compound  space group  theory  result
Sr<sub>4</sub>CaS<sub>5</sub>  No. 139  r2SCAN + spin-orbit coupling  valence spin splitting 0.00 meV; valence spin splitting coefficient α 0.00 eV Å; conduction spin splitting 0.00 meV; conduction spin splitting coefficient α 0.00 eV Å
Pb<sub>2</sub>ZnO<sub>2</sub>Cl<sub>2</sub>  No. 12  r2SCAN + spin-orbit coupling  valence spin splitting 0.00 meV; valence spin splitting coefficient α 0.00 eV Å; conduction spin splitting 0.00 meV; conduction spin splitting coefficient α 0.00 eV Å
Ba(OH)Br·2H2O  P4/nmm  r2SCAN + spin-orbit coupling  valence spin splitting 0.00 meV; valence spin splitting coefficient α 0.00 eV Å; conduction spin splitting 0.00 meV; conduction spin splitting coefficient α 0.00 eV Å
CsNbWO<sub>6</sub>  No. 74  r2SCAN + spin-orbit coupling  valence spin splitting 0.00 meV; valence spin splitting coefficient α 0.00 eV Å; conduction spin splitting 0.00 meV; conduction spin splitting coefficient α 0.00 eV Å
BaMg<sub>2</sub>N<sub>2</sub>  No. 139  r2SCAN + spin-orbit coupling  valence spin splitting 0.00 meV; valence spin splitting coefficient α 0.00 eV Å; conduction spin splitting 0.00 meV; conduction spin splitting coefficient α 0.00 eV Å
Li<sub>6</sub>UO<sub>6</sub>  No. 166  r2SCAN + spin-orbit coupling  valence spin splitting 0.00 meV; valence spin splitting coefficient α 0.00 eV Å; conduction spin splitting 0.00 meV; conduction spin splitting coefficient α 0.00 eV Å
BaSrAg<sub>2</sub>Sb<sub>2</sub>  No. 164  r2SCAN + spin-orbit coupling  valence spin splitting 0.00 meV; valence spin splitting coefficient α 0.00 eV Å; conduction spin splitting 0.00 meV; conduction spin splitting coefficient α 0.00 eV Å
LiBaMg2AlSi3O10F2  P1  r2SCAN + spin-orbit coupling  valence spin splitting 4 meV; conduction spin splitting 0.00 meV
Rb<sub>3</sub>BaMg<sub>2</sub>H<sub>9</sub>  No. 164  r2SCAN + spin-orbit coupling  valence spin splitting 0.00 meV; valence spin splitting coefficient α 0.00 eV Å; conduction spin splitting 0.00 meV; conduction spin splitting coefficient α 0.00 eV Å